Computed values

crystal & space group & functional & result \\
\hline
monoclinic Sc$_2$Zr$_3$Ru$_2$ & C2/m & r²SCAN & bulk modulus 101 GPa \\
tetragonal Mn$_2$ZnGa & P4/mmm & PBEsol+DMFT at 600 K with a fixed double counting, paramagnetic & paramagnet's gap by DMFT 0.0 eV; largest instantaneous local moment along one axis by DMFT 3.35 μB; lasting local moment by DMFT 3.11 μB \\